First-principles data

According to r2SCAN+rVV10, monoclinic BiLa6P2Se3 (space group C2/m) has an average Bader volume of La of 23.4 Å^3, an average Bader volume of Bi of 41.6 Å^3, an average Bader volume of P of 33.2 Å^3 and an average Bader volume of Se of 34.4 Å^3.

At the r2SCAN+U level, rhombohedral Mn3YBa4O12 (space group R-3m) shows a mean atomic volume of 14 Å3/atom.

At the r2SCAN level, hexagonal Cu2MgSr (space group P63/mmc) shows a shortest Mg–Cu distance of 2.60 Å and a shortest Sr–Cu distance of 3.03 Å.

At the r2SCAN level, tetragonal CrRb2F6 (space group I4/mmm) shows an incompressibility of 21 GPa.

According to r2SCAN shifted to the HSE06 gap, monoclinic BiNa2SbS4 (space group P2/m) has a refractive index n (λ → ∞) of 2.97, an optical dielectric constant of 8.81, an index of refraction n for 589 nm light of 3.44, a Δn(λ → ∞) of 0.269, a birefringence Δn at 589 nm of 0.411 and a direct absorption onset at α = 1 μm⁻¹ of 2.20 eV.

According to r2SCAN with HSE06 band edges, N on S's site in ZrOS (space group P213) has an emission FWHM at 300 K for electron capture in charge state 0 of 0.57 eV.

At the isotropic Eliashberg theory in r2SCAN level, orthorhombic ZnSm3O (space group Cmcm) shows a superconducting critical temperature T_c from the isotropic Eliashberg equations of 1.2 K.

According to HSE06+D3(BJ), triclinic C8H7ClO2Ru (space group P-1) (under biaxial strain of +2% in the (001) plane) has a theoretical E_g of 4.0 eV.

At the HSE06 level, monoclinic KN2 (space group C2/m) shows a maximum absolute site-projected moment within N spheres of 0.14 μB.

According to r2SCAN+rVV10, cubic Pb3CaSe4 (space group Pm-3m) has a calculated density of 7.18 g cm⁻³, an energy above the lowest-energy combination of other phases of 11 meV/atom and a crystal binding energy relative to isolated atoms of 3.87 eV per atom.

According to r2SCAN+U+SOC, p-type transport in monoclinic Co3YO6 (space group C2/m) has a 900 K Seebeck coefficient when doped to 1e+18 carriers per cubic centimeter of 851 μV K⁻¹, a 900 K Seebeck coefficient when doped to 1e+19 carriers per cubic centimeter of 652 μV K⁻¹, a 900 K Seebeck coefficient when doped to 1e+20 carriers per cubic centimeter of 454 μV K⁻¹ and a 900 K Seebeck coefficient when doped to 1e+21 carriers per cubic centimeter of 256 μV K⁻¹.

According to r2SCAN, hexagonal Pb2Pd3Sb (space group P63/mmc) has a net magnetic moment μ of 0.0 μ_B/atom.